First-principles data

| Formula | Symmetry | Functional | Result |
|---|---|---|---|
| hexagonal Hg | P63/mmc, no. 194 | r2SCAN+D3(BJ)-ATM | volume of the conventional unit cell (2 atoms) 52.23 Å³ |
| tetragonal PtNi4 | I4/m, no. 87 | DFT (PBEsol) | unit cell volume 113.9 Å³; number of atoms in the cell 10; volume per atom 11.39 Å³ |
| tetragonal RbReO4 | I-42m, no. 121 | DFT (r2SCAN) | unit cell volume 259.7 Å³; number of formula units Z 2 |
| tetragonal AgCuCdSnS4 | I-4, no. 82 | MACE-MPA-0 (machine-learned potential) | volume of the unit cell 376.2 Å³; number of formula units Z 2; volume per atom 23.51 Å³ |
| orthorhombic K2MnS2 | Ibam, no. 72 | DFT (r2SCAN) | volume of the conventional unit cell 533.8 Å³; number of formula units Z 4 |
| orthorhombic NbWTe4 | Pmn21, no. 31 | PET-OMat-S (machine-learned potential) | cell volume V 326.3 Å³; number of formula units Z 2; volume per atom 27.19 Å³ |
| monoclinic TlInF3 | C2/m, no. 12 | DFT (r2SCAN) | volume of the conventional unit cell 370.0 Å³; number of formula units Z 4; volume per atom 18.50 Å³ |
| BeO | P42/mnm | r2SCAN+rVV10 | unit cell volume (Z = 4) 56.64 Å³; volume per atom 7.080 Å³ |
| Zr2TiSnTe8 | P2/m | MACE-MPA-0 (machine-learned potential) | cell volume (12 atoms) 400.4 Å³ |
| monoclinic Bi4(P2Se6)3 | P21/c, no. 14 | r2SCAN+rVV10 | unit cell volume 1505 Å³; number of atoms in the cell 56 |
| Hg2O | P-3m1 | r2SCAN+rVV10 | cell volume V 50.70 Å³; number of atoms in the cell 3 |
| SrTiN2 | P-6m2 | DFT (r2SCAN) | unit cell volume 63.19 Å³; number of formula units Z 1 |
| monoclinic CaLaY2Te4 | P2/m, no. 10 | DFT (PBEsol) | cell volume V (8 atoms) 238.5 Å³ |
| tetragonal TiAgGe2 | P4/nmm, no. 129 | HSE03 | cell volume V 132.2 Å³; number of formula units Z 2; volume per atom 16.53 Å³ |
| tetragonal SrMgF4 | P4/mmm, no. 123 | PET-MAD-S 1.6 (machine-learned potential) | cell volume V (Z = 1) 77.82 Å³ |
| tetragonal Ir2NiSn | P4/mmm, no. 123 | SevenNet-0 (machine-learned potential) | unit-cell volume 60.77 Å³; number of atoms in the cell 4; volume per atom 15.19 Å³ |
| trigonal NaBa2TcH6 | P-3m1, no. 164 | DFT (PBEsol) | volume of the unit cell 153.4 Å³; number of formula units Z 1; volume per atom 15.34 Å³ |
| monoclinic Na2FeO3 | C2, no. 5 | r2SCAN+U | unit-cell volume (24 atoms) 257.0 Å³ |
| trigonal CsInBiH | P3m1, no. 156 | PET-MAD-S 1.6 (machine-learned potential) | cell volume V 132.6 Å³; number of formula units Z 1 |
| tetragonal ordered Sr0.5Ca0.5Te3 | P-4, no. 81 | DFT (r2SCAN) | unit cell volume (8 atoms) 260.9 Å³; volume per atom 32.62 Å³ |
| orthorhombic LiNiCu2 | Cmmm, no. 65 | DFT (r2SCAN) | unit cell volume 89.04 Å³; number of formula units Z 2; volume per atom 11.13 Å³ |
| tetragonal Na3AuO2 | P42/mnm, no. 136 | DFT (PBEsol) | unit cell volume 427.7 Å³; number of formula units Z 4; volume per atom 17.82 Å³ |
| orthorhombic Y2OsC2 | Pnma, no. 62 | r2SCAN+rVV10 | conventional cell volume (Z = 4) 321.0 Å³ |
| orthorhombic Sr4Cd3Ga | Pmm2, no. 25 | DFT (LDA) | cell volume V 245.0 Å³; number of formula units Z 1 |
| delafossite AgTaN2 | - | MACE-MPA-0+D3(BJ) (machine-learned potential) | unit cell volume (hexagonal axes) 161.9 Å³; number of atoms in the cell 12; volume per atom 13.49 Å³ |
| monoclinic GaAl2BSb4 | Pm, no. 6 | DFT (PBEsol) | conventional cell volume (8 atoms) 206.8 Å³; volume per atom 25.85 Å³ |
| Zn5Te3Se2 | I4/mmm | r2SCAN+rVV10 | volume of the unit cell 499.4 Å³; number of formula units Z 2; volume per atom 24.97 Å³ |
| SrCaPd | Pnma | DFT (r2SCAN) | unit cell volume 357.5 Å³; number of formula units Z 4 |
| orthorhombic FeCoPtNi | Pmmm, no. 47 | DFT (PBEsol) | conventional cell volume 47.66 Å³; number of atoms in the cell 4 |
| trigonal Al2PSb | P3m1, no. 156 | PBE+D3(BJ) | volume of the unit cell 97.31 Å³; number of formula units Z 1 |
| Ta2Al3 | Cmcm | DFT (PBEsol) | unit-cell volume 323.0 Å³; number of atoms in the cell 20 |
| LaPdTe | P-6m2 | r2SCAN+rVV10 | cell volume V (3 atoms) 75.51 Å³ |